FeGe2 (Fmmm) | PBE | volume of the conventional unit cell (Z = 8) 346.9 Å³
hexagonal Al2FeTa6 (P-62m) | SOGGA | volume of the conventional unit cell (9 atoms) 146.9 Å³
SrI2 (R-3m) | HSE06+D3 | volume of the conventional unit cell (hexagonal axes) 854.7 Å³ | number of formula units Z 6 | volume per atom 47.48 Å³
monoclinic VMn3As3 (C2/m) | PBE | volume of the conventional unit cell (28 atoms) 418.9 Å³
tetragonal MgCu3O4 (P4_2/m) | r2SCAN+U | volume of the conventional unit cell 161.3 Å³ | number of formula units Z 2
wurtzite HgSe | HSE03 | volume of the conventional unit cell (4 atoms) 119.0 Å³
rhombohedral ZnCdSSe (R3m) | Stillinger-Weber (force field) | volume of the conventional unit cell (hexagonal axes) 283.2 Å³ | number of formula units Z 3 | volume per atom 23.60 Å³
cubic AgLuCs2Br6 (Fm-3m) | MACE-MPA-0 (machine-learned potential) | volume of the conventional unit cell 1453 Å³ | number of atoms in the cell 40
hexagonal AcBr3 (P6_3/m) | r2SCAN | volume of the conventional unit cell 273.9 Å³ | number of formula units Z 2
Zr2NbVN4 (Pmm2) | PBEsol | volume of the conventional unit cell 85.30 Å³ | number of formula units Z 1
VGaO3 (R3c) | PBEsol | volume of the conventional unit cell (hexagonal axes, Z = 6) 296.3 Å³
SnPtS3Te (Cm) | r2SCAN+D3(BJ) | volume of the conventional unit cell 274.3 Å³ | number of formula units Z 2 | volume per atom 22.85 Å³
orthorhombic SnZn2AgSr (Imm2) | r2SCAN | volume of the conventional unit cell (10 atoms) 228.2 Å³
tetragonal Cu2Rh5Mn (I4/mmm) | r2SCAN | volume of the conventional unit cell 211.2 Å³ | number of atoms in the cell 16 | volume per atom 13.20 Å³
monoclinic MgO4 (P2/m) | PBEsol | volume of the conventional unit cell 57.56 Å³ | number of atoms in the cell 5
rhombohedral LuLiCs2Cl6 (R-3m) | WC | volume of the conventional unit cell (hexagonal axes) 1689 Å³ | number of atoms in the cell 60 | volume per atom 28.14 Å³